First-principles data

Fe6Y12Ge (Im-3); r2SCAN meta-GGA; electrons outside the atoms per formula unit: 0.83
Ba6Se5 (C2/m); r2SCAN+rVV10; electrons outside the atoms per formula unit: 0.43
ZrHf15 (P-6m2); r2SCAN meta-GGA; electrons outside the atoms per formula unit: 0.05
Bi2Sc5 (Cmcm); r2SCAN meta-GGA; electrons outside the atoms per formula unit: 0.43
AlCu2Y5 (I4/mcm); r2SCAN meta-GGA; electrons outside the atoms per formula unit: 0.11
Ag2Y6N (P21/c); r2SCAN meta-GGA; electrons outside the atoms per formula unit: 0.66
BaF (R-3m); r2SCAN meta-GGA; electrons outside the atoms per formula unit: 0.02
ZnMnMg14 (P-6m2); r2SCAN meta-GGA; electrons outside the atoms per formula unit: 1.71
Rb5HfS4 (Pmmn); r2SCAN+rVV10; electrons outside the atoms per formula unit: 0.32
SnSr6Si2 (Immm); r2SCAN meta-GGA; electrons outside the atoms per formula unit: 0.78
Ca5BiP2 (I4/mcm); r2SCAN+rVV10; electrons outside the atoms per formula unit: 0.42
SnCu6Sc12 (Im-3); r2SCAN meta-GGA; electrons outside the atoms per formula unit: 0.86
Rh3FeTi8 (P4/mmm); r2SCAN meta-GGA; electrons outside the atoms per formula unit: 0.37
PdRh2Ba8 (C2/m); r2SCAN meta-GGA; electrons outside the atoms per formula unit: 0.82